r2SCAN meta-GGA run on Zn4CuNiSe8 in F-43m finished: cell volume = 1140 Å³, number of formula units Z = 4